Calculated properties

BeSi2As2 (I-4m2) by r2SCAN -> density 3.72 g/cm³, cohesive energy 4.00 eV/atom
magnesium telluride MgTe (P4_2/mnm) by HSEsol -> calculated band gap 3.26 eV; vs measured: MgTe (phase not stated): band gap = 3.49 eV